According to r2SCAN meta-GGA, the 155Gd Mössbauer spectrum of GdVO4 in P4/nbm has a gadolinium isomer shift δIS (rel. to source in SmPd₃ matrix) of 0.58 mm/s, a nuclear quadrupole coupling constant of gadolinium of 5.41 mm/s, a Vzz at the Gd nucleus of 12.3 ×10²¹ V/m² and a ηQ(Gd) of 0.00.

According to r2SCAN meta-GGA, the Mössbauer signal from 155Gd nuclei in orthorhombic LiGdSi₂ in Pnma has a gadolinium isomer shift δIS (rel. to source in SmPd₃ matrix) of 0.58 mm/s, a nuclear quadrupole coupling constant of gadolinium of 5.02 mm/s, a Vzz at the Gd nucleus of 11.4 ×10²¹ V/m² and a ηQ(Gd) of 0.97.

According to r2SCAN+rVV10, the 155Gd Mössbauer spectrum of Tl9GdSe6 in I4/m has a gadolinium isomer shift δIS (rel. to source in SmPd₃ matrix) of 0.51 mm/s, a nuclear quadrupole coupling constant of gadolinium of -3.04 mm/s, a Vzz at the Gd nucleus of -6.91 ×10²¹ V/m² and a ηQ(Gd) of 0.00.

According to r2SCAN meta-GGA, the Mössbauer signal from 155Gd nuclei in rhombohedral Gd₂Fe₁₇ has a gadolinium isomer shift δIS (rel. to source in SmPd₃ matrix) of 0.24 mm/s, a nuclear quadrupole coupling constant of gadolinium of 2.71 mm/s, a Vzz at the Gd nucleus of 6.15 ×10²¹ V/m² and a ηQ(Gd) of 0.00.

At the r2SCAN meta-GGA level, the 155Gd Mössbauer spectrum of GdCrRuO6 in Cc shows a gadolinium isomer shift δIS (rel. to source in SmPd₃ matrix) of 0.54 mm/s, a nuclear quadrupole coupling constant of gadolinium of -3.33 mm/s and a Vzz at the Gd nucleus of -7.56 ×10²¹ V/m².

According to r2SCAN meta-GGA, the Mössbauer signal from 155Gd nuclei in rhombohedral GdNiO₃ in R-3c has a gadolinium isomer shift δIS (rel. to source in SmPd₃ matrix) of 0.58 mm/s, a nuclear quadrupole coupling constant of gadolinium of 7.33 mm/s, a Vzz at the Gd nucleus of 16.7 ×10²¹ V/m² and a ηQ(Gd) of 0.00.